* Sc2SnO (Pnma): DFT-r2SCAN electrons per atom (filled shells, O 2p) 4.9, band centre from the Fermi level (filled shells, O 2p) -6.24 eV
* In3 Y2 Zr1 (P4/mmm, #123): DFT-r2SCAN electrons per atom (filled shells, Y 4d) 2.1, band centre from the Fermi level (filled shells, Y 4d) -1.81 eV, electrons per atom (filled shells, Zr 4d) 3.1, band centre from the Fermi level (filled shells, Zr 4d) -1.52 eV, electrons per atom (filled shells, In 5s) 1.1, band centre from the Fermi level (filled shells, In 5s) -5.87 eV
* Y3CuGa2Al3 (P-62m): DFT-r2SCAN electrons per atom (filled shells, Ga 4p) 2.4, band centre from the Fermi level (filled shells, Ga 4p) -2.39 eV, electrons per atom (filled shells, Al 3p) 2.3, band centre from the Fermi level (filled shells, Al 3p) -3.15 eV
* La2SnSi (P21/m): DFT-r2SCAN electrons per atom (filled shells, Sn 5p) 2.7, band centre from the Fermi level (filled shells, Sn 5p) -2.36 eV, electrons per atom (filled shells, Si 3p) 2.8, band centre from the Fermi level (filled shells, Si 3p) -2.35 eV
* Bi1 In1 Mg3 (P$\bar{1}$, #2): r2SCAN+rVV10 electrons per atom (filled shells, Bi 6p) 4.2, band centre from the Fermi level (filled shells, Bi 6p) -3.07 eV
* Ca4Sb2Te (I-42d): r2SCAN+rVV10 electrons per atom (filled shells, Te 5p) 5.3, band centre from the valence band top (filled shells, Te 5p) -2.93 eV
* Ga2 Nb1 Ti3 (P4/mmm, #123): DFT-r2SCAN electrons per atom (filled shells, Ti 3d) 2.9, band centre from the Fermi level (filled shells, Ti 3d) -1.37 eV, electrons per atom (filled shells, Nb 4d) 4.4, band centre from the Fermi level (filled shells, Nb 4d) -1.41 eV, electrons per atom (filled shells, Ga 4s) 1.2, band centre from the Fermi level (filled shells, Ga 4s) -6.79 eV
* Rb2KCrH6 (Fm-3m): DFT-r2SCAN electrons per atom (filled shells, H 1s) 1.4, band centre from the valence band top (filled shells, H 1s) -1.54 eV
* Br2 Cl2 O1 Rb1 Ta1 (C2, #5): r2SCAN+rVV10 electrons per atom (filled shells, Br 4p) 5.4, band centre from the valence band top (filled shells, Br 4p) -1.30 eV, electrons per atom (filled shells, Cl 3p) 5.4, band centre from the valence band top (filled shells, Cl 3p) -2.09 eV
* BiO2 (Pmc21): DFT-r2SCAN electrons per atom (filled shells, Bi 6s) 1.4, band centre from the valence band top (filled shells, Bi 6s) -8.75 eV, electrons per atom (filled shells, Bi 6p) 1.2, band centre from the valence band top (filled shells, Bi 6p) -3.85 eV, electrons per atom (filled shells, O 2p) 4.9, band centre from the valence band top (filled shells, O 2p) -2.45 eV
* F8 Ga1 Hg1 Na2 (Cmmm, #65): DFT-r2SCAN electrons per atom (filled shells, F 2p) 5.6, band centre from the valence band top (filled shells, F 2p) -1.73 eV
* RbCaPbF7 (Cmcm): DFT-r2SCAN electrons per atom (filled shells, F 2p) 5.6, band centre from the valence band top (filled shells, F 2p) -1.35 eV
* Ag2 Br9 Cs3 Pb1 (P$\bar{3}$m1, #164): r2SCAN+rVV10 electrons per atom (filled shells, Pb 6p) 1.6, electrons per atom (filled shells, Br 4p) 5.5, band centre from the Fermi level (filled shells, Br 4p) -2.07 eV
* C15 SrAl$_2$: DFT-r2SCAN electrons per atom (filled shells, Al 3p) 2.5, band centre from the Fermi level (filled shells, Al 3p) -2.44 eV
* H1 La1 O2 (P2$_1$/m, #11): DFT-r2SCAN electrons per atom (filled shells, H 1s) 0.3, band centre from the valence band top (filled shells, H 1s) -5.37 eV
* Na3PbIn3Br8 (R-3m): r2SCAN+rVV10 electrons per atom (filled shells, Br 4p) 5.5, band centre from the valence band top (filled shells, Br 4p) -2.34 eV
* Al4 Cu1 Pt1 Sc2 (Amm2, #38): DFT-r2SCAN electrons per atom (filled shells, Al 3p) 2.4, band centre from the Fermi level (filled shells, Al 3p) -3.37 eV
* C1 Sb1 Sc2 (P6$_3$/mmc, #194): DFT-r2SCAN electrons per atom (filled shells, Sc 3d) 1.8, electrons per atom (filled shells, C 2p) 3.5, band centre from the Fermi level (filled shells, C 2p) -2.24 eV, electrons per atom (filled shells, Sb 5s) 1.7, band centre from the Fermi level (filled shells, Sb 5s) -9.68 eV, electrons per atom (filled shells, Sb 5p) 3.6
* Ir2 La3 Mg3 Pt1 (P$\bar{6}$2m, #189): DFT-r2SCAN electrons per atom (filled shells, La 5d) 2.4, band centre from the Fermi level (filled shells, La 5d) -2.48 eV, electrons per atom (filled shells, La 4f) 0.2, band centre from the Fermi level (filled shells, La 4f) -1.94 eV, electrons per atom (filled shells, Ir 5d) 8.2, band centre from the Fermi level (filled shells, Ir 5d) -2.37 eV
* Ga1 Mn4 Nb1 (F$\bar{4}$3m, #216): DFT-r2SCAN electrons per atom (filled shells, Nb 4d) 4.4, band centre from the Fermi level (filled shells, Nb 4d) -2.42 eV, electrons per atom (filled shells, Mn 3d) 5.8, band centre from the Fermi level (filled shells, Mn 3d) -2.40 eV, electrons per atom (filled shells, Ga 4s) 1.2, band centre from the Fermi level (filled shells, Ga 4s) -7.55 eV
* antiperovskite Co$_3$GaN: DFT-r2SCAN electrons per atom (filled shells, Co 3d) 7.8, band centre from the Fermi level (filled shells, Co 3d) -2.40 eV, electrons per atom (filled shells, Ga 4s) 1.3, band centre from the Fermi level (filled shells, Ga 4s) -8.10 eV, electrons per atom (filled shells, Ga 4p) 2.4, band centre from the Fermi level (filled shells, Ga 4p) -4.26 eV
* Ag1 La2 Pd9 (P4/mmm, #123): DFT-r2SCAN electrons per atom (filled shells, La 5d) 2.1, band centre from the Fermi level (filled shells, La 5d) -2.95 eV, electrons per atom (filled shells, La 4f) 0.3, band centre from the Fermi level (filled shells, La 4f) -2.27 eV, electrons per atom (filled shells, Pd 4d) 9.3, band centre from the Fermi level (filled shells, Pd 4d) -2.40 eV
* Br12 Cd5 Zn1 (C2/m, #12): r2SCAN+rVV10 electrons per atom (filled shells, Cd 4d) 10, band centre from the valence band top (filled shells, Cd 4d) -6.99 eV, electrons per atom (filled shells, Zn 3d) 10, band centre from the valence band top (filled shells, Zn 3d) -5.38 eV, electrons per atom (filled shells, Br 4p) 5.6, band centre from the valence band top (filled shells, Br 4p) -1.43 eV
* Al1 Ga1 Ti6 (P$\bar{6}$m2, #187): DFT-r2SCAN electrons per atom (filled shells, Al 3p) 2.6, band centre from the Fermi level (filled shells, Al 3p) -2.35 eV
* Fr2 S2 Sn1 Te1 (C2/m, #12): r2SCAN+rVV10 electrons per atom (filled shells, Sn 5s) 1.2, band centre from the valence band top (filled shells, Sn 5s) -7.96 eV, electrons per atom (filled shells, Sn 5p) 2.1, electrons per atom (filled shells, Te 5s) 1.8, band centre from the valence band top (filled shells, Te 5s) -9.76 eV, electrons per atom (filled shells, Te 5p) 4.8
* Co2 O7 P1 V1 (Cm, #8): r2SCAN+U electrons per atom (filled shells, Co 3d) 7.1, band centre from the valence band top (filled shells, Co 3d) -2.51 eV, electrons per atom (filled shells, V 3d) 2.9, band centre from the valence band top (filled shells, V 3d) -4.10 eV, electrons per atom (filled shells, P 3p) 1.0, band centre from the valence band top (filled shells, P 3p) -5.98 eV
* As1 Li1 Mn1 O4 (Pnma, #62): r2SCAN+U electrons per atom (filled shells, Mn 3d) 5.2, band centre from the valence band top (filled shells, Mn 3d) -2.05 eV, electrons per atom (filled shells, As 4s) 0.5, band centre from the valence band top (filled shells, As 4s) -9.46 eV, electrons per atom (filled shells, As 4p) 1.2, band centre from the valence band top (filled shells, As 4p) -5.97 eV
* SrMg5Sn2 (Immm): DFT-r2SCAN electrons per atom (filled shells, Sn 5s) 1.8, band centre from the Fermi level (filled shells, Sn 5s) -7.69 eV, electrons per atom (filled shells, Sn 5p) 4.5, band centre from the Fermi level (filled shells, Sn 5p) -2.46 eV
* Rb3Na3CrBr8 (C2/m): r2SCAN+U+rVV10 electrons per atom (filled shells, Rb 4p) 6.0, band centre from the valence band top (filled shells, Rb 4p) -10.81 eV, electrons per atom (filled shells, Cr 3d) 4.6, band centre from the valence band top (filled shells, Cr 3d) -1.81 eV, electrons per atom (filled shells, Br 4p) 5.7, band centre from the valence band top (filled shells, Br 4p) -2.61 eV
* Ce1 Ga3 Pd1 (Cmcm, #63): DFT-r2SCAN electrons per atom (filled shells, Ga 4s) 1.0, band centre from the Fermi level (filled shells, Ga 4s) -6.60 eV, electrons per atom (filled shells, Ga 4p) 2.1, band centre from the Fermi level (filled shells, Ga 4p) -3.27 eV
* Ce3 Na3 S8 Sn1 (R$\bar{3}$m, #166): r2SCAN+rVV10 electrons per atom (filled shells, S 3p) 4.7, band centre from the Fermi level (filled shells, S 3p) -2.89 eV
* Mg1 Rh2 Sn1 (Fm$\bar{3}$m, #225): DFT-r2SCAN electrons per atom (filled shells, Rh 4d) 8.7, band centre from the Fermi level (filled shells, Rh 4d) -2.92 eV, electrons per atom (filled shells, Sn 5s) 1.3, band centre from the Fermi level (filled shells, Sn 5s) -9.01 eV, electrons per atom (filled shells, Sn 5p) 2.9, band centre from the Fermi level (filled shells, Sn 5p) -4.51 eV